Compound; Symmetry; Theory; Remark; Result
Ti3Fe3Ge2Si; P-62m; r²SCAN; -; "E above hull 0.0 meV atom⁻¹; cohesive energy 5.07 eV per atom; density of states at the Fermi level 0.50 per eV per atom; bare electronic specific heat coefficient γ 10.53 mJ/(mol K²); density ρ 6.52 g/cm^3"
amorphous Ge26Ag7Se45Te22; -; r²SCAN+rVV10; a learned potential made the glass; "S_vib(300 K) 5.20 k_B per atom; zero point energy E_ZP 24.3 meV atom⁻¹"
Pt3S2; Pmmm; PET-MAD, harmonic, at constant volume, on a structure that the potential relaxed and DFT didn't; -; constant-volume heat capacity C_V at 298 K (MLIP, harmonic approximation) 111.0 J/(mol K)
Ca2Pd3PtSb4; P-4m2; r²SCAN; -; "E above hull 68 meV atom⁻¹; cohesive energy 3.98 eV per atom; density of states at the Fermi level 0.40 per eV per atom; bare electronic specific heat coefficient γ 9.5 mJ/(mol K²); density ρ 7.94 g/cm^3; spin-orbit-corrected formation energy per atom -0.736 eV per atom"
Rb2Zr3OF12; R-3m; r²SCAN; -; "constant-volume heat capacity at 50 K 77 J/(mol K); constant-volume heat capacity at 100 K 184 J/(mol K); constant-volume heat capacity at 200 K 319 J/(mol K); constant-volume heat capacity at 298 K 376 J/(mol K); constant-volume heat capacity at 600 K 428 J/(mol K); constant-volume heat capacity at 1000 K 441 J/(mol K)"
NiRh2; P4/nmm; r²SCAN; -; "E above hull 34 meV atom⁻¹; cohesive energy 5.14 eV per atom; density of states at the Fermi level 1.16 per eV per atom; bare electronic specific heat coefficient γ 8.22 mJ/(mol K²); density ρ 11.44 g/cm^3"
Co5Hg; Cmmm; PBEsol+DMFT; -; electronic specific heat coefficient C_el/T 145.38 mJ/(mol K²)
Rb2TeSe4; C2/m; r²SCAN+rVV10, harmonic; -; "highest phonon frequency calculated with r2SCAN 257 cm⁻¹; DFT (r2SCAN) vibrational entropy at T = 298 K 324.8 J/(mol K); largest-magnitude imaginary frequency in the r2SCAN phonon spectrum (shown as negative, 0 if none) 0 cm⁻¹; r2SCAN Te-projected mean phonon frequency ⟨ω⟩ 96 cm⁻¹; r²SCAN average force constant of tellurium 82 N/m"